## YbPtSi (space group No. 62)
DFT (r2SCAN) results
bare Drude plasma energy: 3.07 eV
lowest principal unscreened plasma frequency: 2.27 eV
lowest plasmon frequency: 16.71 eV
−ε1/ε2 at 633 nm: 0.10
solar absorptance at zero transmittance: 43 %
visible light transmission (VLT) through a 10 nm film: 34 %

## LaAg3(CN)6·3H2O (space group P63/mcm)
hybrid DFT (HSE06) results
computed smallest direct gap: 3.24 eV
computed energy gap including spin-orbit interaction: 3.20 eV

## Ca3ScNSb2 (space group No. 71), +0.5% [010] uniaxial strain
BEEF-vdW results
density of electronic states g(E) within roughly 0.2 eV on either side of the Fermi level: 0.031 states/eV per atom
strain energy Es: 0.201 meV per atom
uniaxial tensile stress (negative in compression): 0.546 GPa

## AuCuAl2O4 (space group No. 187)
DFT (r2SCAN) results
electron effective mass: 0.73 m_0

## Ag(001) on MoN(10−11) (δ-MoN structure)
r²SCAN+rVV10 results
work of separation: 2.03 J/m^2
min(W_sep, 2γ_metal): 2.03 J/m^2
contact angle θ: 56 degrees
interface distance d_int: 2.09 Å

## Mg2NbRh4In (space group No. 123), Pt-for-Rh substitution (PtRh), on 1 of 16 sublattice sites
HISS results
density of electronic states g(E) within roughly 0.4 eV on either side of the Fermi level: 0.241 states/eV per atom

## Ca2SnI6 (space group No. 162)
r²SCAN+rVV10 results
electron DOS effective mass: 2.2 m_0
effective density of states for electrons at room temperature: 8.1e+19 cm⁻³
spacing of the two lowest CBs: 0.00 eV
effective mass (holes): 1.1 m_0
hole density-of-states effective mass: 1.1 m_0
300 K effective density of valence-band states NV: 3e+19 cm⁻³

## Ca4Pt3 (space group R-3m), (10-11) surface, 8.3 Å film
DFT-PBEsol results
γ_surf: 0.93 J/m^2

## MgAgCl3 (space group No. 162)
DFT (r2SCAN) results
remark: doubtful
hole effective mass (harmonic mean over directions): 1.844 m_0

## Tl4InCl5 (space group I4)
r²SCAN+rVV10 results
EFG tensor eigenvalue Vzz for Tl: 2.75 ×10²¹ V/m²
asymmetry parameter of the electric field gradient at Tl: 0.87
EFG tensor eigenvalue Vzz for In: -14.1 ×10²¹ V/m²
asymmetry parameter of the electric field gradient at In: 0.00
absolute value of eQV_zz/h at the indium nucleus: 264 MHz
frequency of the uppermost In NQR line: 43.9 MHz

## Li3SrFeN3 (space group No. 148)
r²SCAN + SOC results
magnetocrystalline anisotropy constant: 0.68 MJ/m³
E_MAE: 0.39 meV per magnetic atom
anisotropy field: 4.5 T
κ (magnetic hardness): 2.46
theoretical maximum energy product: 28 kJ/m³
total spin magnetisation (μ₀M_spin): 0.38 T

## Li4RhPdTl2 (space group P-4m2)
DFT (r2SCAN) results
EFG tensor eigenvalue Vzz for Rh: -0.51 ×10²¹ V/m²
asymmetry parameter of the electric field gradient at Rh: 0.00
EFG tensor eigenvalue Vzz for Pd: 0.53 ×10²¹ V/m²
asymmetry parameter of the electric field gradient at Pd: 0.00
absolute value of eQV_zz/h at the palladium nucleus: 8.39 MHz
frequency of the uppermost Pd NQR line: 2.52 MHz